Calculated properties

* Ba3InO4F (I4/mcm): HSE06 conventional cell volume 652.5 Å³, number of atoms in the cell 36, volume per atom 18.13 Å³
* Na2MnCo2 (Immm): r2SCAN conventional cell volume 197.8 Å³, number of formula units Z 2
* Cd2SnGeAs4 (C2): MS-PBEl conventional cell volume (16 atoms) 436.2 Å³
* HfNb2Mo (P4/mmm): HSE06 conventional cell volume 73.15 Å³, number of atoms in the cell 4, volume per atom 18.29 Å³
* La4RuPt3 (Pmm2): r2SCAN conventional cell volume (Z = 1) 197.8 Å³, volume per atom 24.72 Å³
* tribarium tungstate (Ba3WO6) (C2/m): r2SCAN conventional cell volume (Z = 2) 338.9 Å³
* C4H4BrN2O3Rb (P2_1/c): r²SCAN+rVV10 conventional cell volume (60 atoms) 769.8 Å³
* Ru3Co2Al5 (R-3m): OFR2 conventional cell volume (hexagonal axes) 373.7 Å³, number of formula units Z 3
* CsRbGeF4Br2 (I-4m2): SevenNet-0 (machine-learned potential) conventional cell volume (Z = 2) 502.5 Å³, volume per atom 27.92 Å³
* Sr2Co4CuSb3 (P-4m2): SevenNet-l3i5 (machine-learned potential) conventional cell volume 195.1 Å³, number of formula units Z 1
* SrZnSi2N4 (P6_322): r2SCAN conventional cell volume 212.8 Å³, number of formula units Z 2, volume per atom 13.30 Å³
* titanium mononitride (TiN): revTPSS conventional cell volume 76.22 Å³, number of formula units Z 4